First-principles data

* zinc-blende thallium antimonide: r2SCAN+rVV10 cell volume V 294.2 Å³, number of atoms in the cell 8
* ZnSnO2 (P4mm): PBE+D3 unit cell volume (Z = 1) 67.75 Å³, volume per atom 16.94 Å³
* CsNa2Sc3Se6 (Cm): r2SCAN conventional cell volume 626.5 Å³, number of atoms in the cell 24
* La2CdSnO6 (P4/mmm): PBEsol cell volume V (Z = 1) 141.5 Å³, volume per atom 14.15 Å³
* AlSiNSeF2 (Cmcm): r2SCAN+rVV10 cell volume (Z = 4) 335.3 Å³
* C14H19NO2 (P21): r2SCAN+rVV10 volume of the unit cell 575.3 Å³, number of atoms in the cell 72
* InBN2 (P-4m2): r2SCAN cell volume V 40.11 Å³, number of formula units Z 1
* Eu2YCo13C2 (P6/mmm): PBE+U volume of the unit cell (Z = 1) 234.0 Å³
* Ni7Cu (Fm-3m): r2SCAN unit-cell volume 339.3 Å³, number of atoms in the cell 32, volume per atom 10.60 Å³
* MgCd2Cl6 (C2/m): rVV10 unit cell volume 439.3 Å³, number of formula units Z 2
* CaTiRhAgBi3 (P4/nmm): r2SCAN volume of the unit cell 345.2 Å³, number of atoms in the cell 14
* MgSnN2 (R3m): SCAN volume of the unit cell (hexagonal axes) 168.3 Å³, number of formula units Z 3
* MnIr2 (C2/m): PBEsol (remark: not the ground state; doubtful) cell volume 154.4 Å³, number of formula units Z 4, volume per atom 12.87 Å³
* Al3PSe3 (Amm2): r2SCAN unit cell volume 327.6 Å³, number of formula units Z 2
* Sr4Rh3P (Pmm2): PBEsol volume of the unit cell 208.9 Å³, number of atoms in the cell 8
* Ta2NbB6 (P6/mmm): r2SCAN volume of the conventional unit cell (Z = 1) 82.35 Å³, volume per atom 9.150 Å³